half-Heusler LuPtSb in F-43m by r2SCAN => mean Bader effective charge Q<sub>B</sub> of Lu 1.73 e, mean Bader effective charge Q<sub>B</sub> of Pt -1.54 e, mean Bader effective charge Q<sub>B</sub> of Sb -0.19 e
Sn<sub>4</sub>AuIr<sub>2</sub> in R-3m, No. 166 by r2SCAN => mean Bader effective charge Q<sub>B</sub> of Ir -1.22 e, mean Bader effective charge Q<sub>B</sub> of Au -0.63 e, mean Bader effective charge Q<sub>B</sub> of Sn 0.77 e
Ni<sub>3</sub>Mo<sub>2</sub>Si Laves phase by r2SCAN => mean Bader effective charge Q<sub>B</sub> of Mo 0.60 e, mean Bader effective charge Q<sub>B</sub> of Ni -0.44 e, mean Bader effective charge Q<sub>B</sub> of Si 0.12 e
B1 HoAs by r2SCAN => mean Bader effective charge Q<sub>B</sub> of Ho 1.74 e, mean Bader effective charge Q<sub>B</sub> of As -1.74 e
SnAu<sub>6</sub>Li<sub>5</sub> in Immm, No. 71 by r2SCAN => mean Bader effective charge Q<sub>B</sub> of Li 0.87 e, mean Bader effective charge Q<sub>B</sub> of Au -0.82 e, mean Bader effective charge Q<sub>B</sub> of Sn 0.59 e
MnTaSi in Amm2, No. 38 by r2SCAN => mean Bader effective charge Q<sub>B</sub> of Ta 1.05 e, mean Bader effective charge Q<sub>B</sub> of Mn 0.13 e, mean Bader effective charge Q<sub>B</sub> of Si -1.18 e
NaK<sub>2</sub>BrF<sub>2</sub> in P4/mmm, No. 123 by r2SCAN => mean Bader effective charge Q<sub>B</sub> of K 0.86 e, mean Bader effective charge Q<sub>B</sub> of Na 0.89 e, mean Bader effective charge Q<sub>B</sub> of Br -0.85 e, mean Bader effective charge Q<sub>B</sub> of F -0.88 e
Sn<sub>2</sub>Pt<sub>2</sub>Ba in P2<sub>1</sub>/m, No. 11 by r2SCAN => mean Bader effective charge Q<sub>B</sub> of Ba 1.31 e, mean Bader effective charge Q<sub>B</sub> of Pt -1.18 e, mean Bader effective charge Q<sub>B</sub> of Sn 0.52 e
Al<sub>2</sub>Pd<sub>9</sub>Sc in P4/mmm, No. 123 by r2SCAN => mean Bader effective charge Q<sub>B</sub> of Sc 1.66 e, mean Bader effective charge Q<sub>B</sub> of Pd -0.57 e, mean Bader effective charge Q<sub>B</sub> of Al 1.71 e
Co<sub>3</sub>La<sub>2</sub>As<sub>4</sub> in P-4m2, No. 115 by r2SCAN => mean Bader effective charge Q<sub>B</sub> of La 1.56 e, mean Bader effective charge Q<sub>B</sub> of Co -0.04 e, mean Bader effective charge Q<sub>B</sub> of As -0.75 e
NaN3 in C2/m by r2SCAN => mean Bader effective charge Q<sub>B</sub> of Na 0.89 e, mean Bader effective charge Q<sub>B</sub> of N -0.30 e
RhRuYP<sub>2</sub> in I-4m2, No. 119 by r2SCAN => mean Bader effective charge Q<sub>B</sub> of Y 1.75 e, mean Bader effective charge Q<sub>B</sub> of Ru -0.26 e, mean Bader effective charge Q<sub>B</sub> of Rh -0.42 e, mean Bader effective charge Q<sub>B</sub> of P -0.53 e
cinnabar (HgS) in P3<sub>2</sub>21, No. 154 by r2SCAN+rVV10 => mean Bader effective charge Q<sub>B</sub> of Hg 0.58 e, mean Bader effective charge Q<sub>B</sub> of S -0.58 e
LiAlN<sub>4</sub>H<sub>8</sub> in P2<sub>1</sub>/c, No. 14 by r2SCAN+rVV10 => mean Bader effective charge Q<sub>B</sub> of Li 0.89 e, mean Bader effective charge Q<sub>B</sub> of Al 2.50 e, mean Bader effective charge Q<sub>B</sub> of N -1.55 e, mean Bader effective charge Q<sub>B</sub> of H 0.35 e
SnCuYTe<sub>3</sub> in Cmcm, No. 63 by r2SCAN+rVV10 => mean Bader effective charge Q<sub>B</sub> of Y 1.81 e, mean Bader effective charge Q<sub>B</sub> of Cu 0.12 e, mean Bader effective charge Q<sub>B</sub> of Sn 0.84 e, mean Bader effective charge Q<sub>B</sub> of Te -0.92 e
NaYbIrH6 in F-43m by r2SCAN => mean Bader effective charge Q<sub>B</sub> of Na 0.85 e, mean Bader effective charge Q<sub>B</sub> of Yb 1.56 e, mean Bader effective charge Q<sub>B</sub> of Ir -0.09 e, mean Bader effective charge Q<sub>B</sub> of H -0.39 e
CaCoRuB2 in I-4m2 by r2SCAN => mean Bader effective charge Q<sub>B</sub> of Ca 1.44 e, mean Bader effective charge Q<sub>B</sub> of Co -0.09 e, mean Bader effective charge Q<sub>B</sub> of Ru -0.54 e, mean Bader effective charge Q<sub>B</sub> of B -0.40 e
PrMg2Cu9 in P63/mmc by r2SCAN => mean Bader effective charge Q<sub>B</sub> of Pr 1.48 e, mean Bader effective charge Q<sub>B</sub> of Mg 1.55 e, mean Bader effective charge Q<sub>B</sub> of Cu -0.51 e
1T-VS2 in P-3m1 by r2SCAN+rVV10 => mean Bader effective charge Q<sub>B</sub> of V 1.58 e, mean Bader effective charge Q<sub>B</sub> of S -0.79 e
Cr<sub>2</sub>WTi in Fm-3m, No. 225 by r2SCAN => mean Bader effective charge Q<sub>B</sub> of Ti 1.22 e, mean Bader effective charge Q<sub>B</sub> of W -0.99 e, mean Bader effective charge Q<sub>B</sub> of Cr -0.11 e
CaLa2MgFe in P4/mmm by r2SCAN => mean Bader effective charge Q<sub>B</sub> of Ca 0.95 e, mean Bader effective charge Q<sub>B</sub> of La 0.55 e, mean Bader effective charge Q<sub>B</sub> of Mg 0.76 e, mean Bader effective charge Q<sub>B</sub> of Fe -2.62 e
NiGeSe in P2<sub>1</sub>/c, No. 14 by r2SCAN => mean Bader effective charge Q<sub>B</sub> of Ni 0.05 e, mean Bader effective charge Q<sub>B</sub> of Ge 0.45 e, mean Bader effective charge Q<sub>B</sub> of Se -0.50 e
Ir<sub>3</sub>Ta<sub>2</sub>B<sub>5</sub> in Imm2, No. 44 by r2SCAN => mean Bader effective charge Q<sub>B</sub> of Ta 1.64 e, mean Bader effective charge Q<sub>B</sub> of Ir -0.62 e, mean Bader effective charge Q<sub>B</sub> of B -0.29 e
La<sub>2</sub>LiTe<sub>4</sub> in P2<sub>1</sub>/m, No. 11 by r2SCAN+rVV10 => mean Bader effective charge Q<sub>B</sub> of Li 0.86 e, mean Bader effective charge Q<sub>B</sub> of La 1.73 e, mean Bader effective charge Q<sub>B</sub> of Te -1.08 e